Formula	Symmetry	Functional	Result
Hg2OS	I-42d	r2SCAN	unit cell volume 345.7 Å³; number of atoms in the cell 16; volume per atom 21.61 Å³
LaCuZnGa<sub>2</sub>	I-4m2	MACE-MPA-0 (machine-learned potential)	cell volume (Z = 2) 194.1 Å³
RuCo<sub>2</sub>NiSi<sub>8</sub>	Cmmm	r2SCAN	unit cell volume 318.7 Å³; number of atoms in the cell 24
AgZnInTe<sub>3</sub>	Cm	r2SCAN+rVV10	unit cell volume 379.9 Å³; number of atoms in the cell 12; volume per atom 31.66 Å³